| Crystal | Space group | Case | Functional | Remark | Result | experiment |
|---|---|---|---|---|---|---|
| AgAlSiO4 | I-4 | - | PET-OMAD-S (machine-learned potential) | - | lowest optical phonon at the zone centre (negative if imaginary) 67.12 cm⁻¹; mean linear thermal expansion coefficient at 300 K 6.199 10⁻⁶/K; mean Grüneisen parameter at 300 K 0.679; heat capacity at constant pressure at 300 K 121.24 J/(mol K); entropy at 298.15 K 139.58 J/(mol K) | - |
| Mg2MnO4 | P4122, tetragonal | - | r²SCAN+U | - | vibrational entropy (50 K) 2.1 J/(mol K); vibrational entropy (100 K) 12.6 J/(mol K); vibrational entropy (200 K) 51.8 J/(mol K); vibrational entropy (298 K) 94.5 J/(mol K); vibrational entropy (600 K) 194.6 J/(mol K); vibrational entropy (1000 K) 278.6 J/(mol K) | - |
| MgMn2O4 | I41/amd | - | r²SCAN+U | - | isochoric heat capacity (50 K) 10.5 J/(mol K); isochoric heat capacity (100 K) 42.0 J/(mol K); isochoric heat capacity (200 K) 98.0 J/(mol K); isochoric heat capacity (298 K) 129.5 J/(mol K); isochoric heat capacity (600 K) 161.0 J/(mol K); isochoric heat capacity (1000 K) 169.4 J/(mol K) | - |
| amorphous SiC0.818 (ρ = 2.680 g/cm³) | - | - | r²SCAN+rVV10 | a learned potential made the glass | vibrational entropy at 300 K 1.42 k_B per atom; zero-point energy 93.0 meV/atom | - |
| Rb2TiTeO6 | R3 | - | r2SCAN | - | vibrational entropy (50 K) 25 J/(mol K); vibrational entropy (100 K) 72 J/(mol K); vibrational entropy (200 K) 157 J/(mol K); vibrational entropy (298 K) 228 J/(mol K); vibrational entropy (600 K) 378 J/(mol K); vibrational entropy (1000 K) 500 J/(mol K) | - |
| BaRh2In2 | C2/m, monoclinic | - | r2SCAN | - | energy above hull 32 meV/atom; cohesive energy 4.04 eV/atom; states at Fermi level 0.32 per eV per atom; unenhanced Sommerfeld coefficient 3.75 mJ/(mol K²); density 7.80 g/cm³ | - |
| Cr2FeCo9 | P4/mmm | - | r2SCAN | - | energy above hull 157 meV/atom; cohesive energy 4.39 eV/atom; states at Fermi level 0.84 per eV per atom; unenhanced Sommerfeld coefficient 23.6 mJ/(mol K²); density 8.61 g/cm³ | - |
| alpha-germanium selenide (GeSe) | Pnma, orthorhombic | - | r²SCAN+rVV10 | - | isochoric heat capacity (50 K) 20.0 J/(mol K); isochoric heat capacity (100 K) 36.0 J/(mol K); isochoric heat capacity (200 K) 45.6 J/(mol K); isochoric heat capacity (298 K) 47.8 J/(mol K); isochoric heat capacity (600 K) 49.4 J/(mol K); isochoric heat capacity (1000 K) 49.6 J/(mol K) | heat capacity 49.9 J/(mol K) (298 K) |
| CuClI | P-1, triclinic | uniaxial strain ∥ [100]: +1.5% | PBEsol+DMFT | - | electronic heat capacity coefficient γ 2.613 mJ/(mol K²) | - |
| CaPt3B | P4mm, tetragonal | - | r2SCAN | - | energy above hull 36 meV/atom; cohesive energy 5.84 eV/atom; states at Fermi level 0.31 per eV per atom; unenhanced Sommerfeld coefficient 3.70 mJ/(mol K²); density 13.45 g/cm³; formation energy with spin-orbit coupling -0.734 eV/atom | - |
| FeB-type YPt | - | - | r2SCAN | - | vibrational entropy (50 K) 13.2 J/(mol K); vibrational entropy (100 K) 35.6 J/(mol K); vibrational entropy (200 K) 66.2 J/(mol K); vibrational entropy (298 K) 85.2 J/(mol K); vibrational entropy (600 K) 119.6 J/(mol K); vibrational entropy (1000 K) 145.0 J/(mol K) | - |
| Bi2(SeO3)2(SeO4) | C2/c, monoclinic | - | r2SCAN | - | vibrational entropy (50 K) 52 J/(mol K); vibrational entropy (100 K) 134 J/(mol K); vibrational entropy (200 K) 268 J/(mol K); vibrational entropy (298 K) 375 J/(mol K); vibrational entropy (600 K) 598 J/(mol K); vibrational entropy (1000 K) 780 J/(mol K) | - |